Simulation summary

Within r2SCAN+rVV10, LiBaInSb₂ [I-4m2] is found to have a hole effective mass in the ab plane of 1.1 m0 and a hole effective mass along the c axis of 0.052 m0.
Cs₄Ac₃BiS₈ [R-3m] was studied in r2SCAN+rVV10, where its hole effective mass in the ab plane equals 1.2 m0 and its hole effective mass along the c axis equals 5.0 m0.
Within r2SCAN+rVV10, C₁₃H₁₄N₃O₄P [C2] is found to have a hole effective mass along the c axis of 9.0 m0.
Within r2SCAN+rVV10, Tl₂AuAsBr₆ [P1] is found to have a hole mass 9° off [110] of 0.46 m0, a hole mass 11° off [101] of 1.7 m0 and a hole mass 14° off [011] of 3.9 m0.